Simulation summary

| Formula | Symmetry | System | Functional | Result |
|---|---|---|---|---|
| C11H16Cl2CuN4 | P-1 | - | r²SCAN+rVV10 shifted to the HSE06 gap | onset of direct absorption at 1 per μm 3.21 eV; calculated onset above band gap 0.01 eV; onset of direct absorption at 10 per μm 5.27 eV; direct absorption at 589 nm 0.00 per μm; efficiency of an ideal solar cell 0.5 μm thick by direct absorption 2.1 % |
| trigonal Ni<sub>4</sub>PdCo | P3m1 | [11-20] axis strained uniaxially by +1.2% | r²SCAN+rVV10 | magnetic moment 0.86 μB per atom |
| monoclinic AlCuTeSe | Cc | - | DFT (r2SCAN) | volume 24.4 Å³ per atom |
| trigonal TlCs<sub>2</sub>Sb<sub>2</sub>Cl<sub>9</sub> | P-3m1 | - | hybrid DFT (HSE06) | calculated band gap 2.90 eV |
| monoclinic Ac<sub>2</sub>NI<sub>3</sub> | C2/m | - | G0W0 from r²SCAN | calculated excess of the least direct gap over the band gap by G0W0, before the exciton 0.35 eV |
| Sr2CaMg | P4mm | (101) surface, ending in half a plane of Ca over Sr and, on the other side, ending in half a plane of Ca over Mg | DFT (r2SCAN) | mean surface energy 0.52 J/m²; mean tensile surface stress averaged over directions 0.2 N/m |
| tetragonal Mn<sub>2</sub>SrAs<sub>2</sub> | I4/mmm | (001) facet | DFT (r2SCAN) | surface ionization energy 1.81 eV |
| monoclinic AgOsP<sub>2</sub>O<sub>8</sub> | C2/m | - | DFT (r2SCAN) | largest spin moment within a sphere 1.26 μB |
| Ni6GaTe2 | I4mm | - | DFT (r2SCAN) | states at the Fermi level 0.52 per eV per atom |
| orthorhombic Hg<sub>5</sub>SeTe<sub>4</sub> | Imm2 | fixed Cd<sub>5</sub>SeTe<sub>4</sub> cell | DFT (r2SCAN) | calculated band gap 0.00 eV |
| Ga4NiTm(112) surface | Cmcm, no. 63 | terminated by Ga over Ni | DFT (r2SCAN) | outer atoms move out from slab middle (Ga) -0.08 Å |
| AgTi4 | I4/mmm | +3% shear strain between [100] and [001] | DFT (r2SCAN) | calculated band gap 0.00 eV |
| trigonal Mo<sub>2</sub>WSe<sub>6</sub> | P3m1 | - | r²SCAN+rVV10 shifted to the HSE06 gap | refractive index at long wavelengths 3.49; electronic permittivity 12.2; refractive index at 589 nm 4.22; birefringence at long wavelengths 0.747; birefringence at 589 nm 1.387; onset of direct absorption at 1 per μm 1.85 eV |
| tetragonal AlZn<sub>4</sub>Sc<sub>5</sub> | P4/mmm | - | DFT (LDA) | formation energy -0.42 eV per atom |
| trigonal Al<sub>2</sub>Pt<sub>3</sub>PdLa<sub>2</sub> | P3m1 | - | DFT (r2SCAN) | unscreened plasma energy of free electrons 4.45 eV; least unscreened plasma energy over polarisations 3.77 eV; lowest plasmon 12.39 eV; plasmonic quality −ε1/ε2 at 633 nm 0.32; sunlight absorbed by an opaque piece 41 %; daylight through a 10 nm film 43 % |
| trigonal Bi<sub>2</sub>Ni<sub>3</sub> | P-3m1 | - | hybrid DFT (HSE06) | calculated band gap 0.00 eV |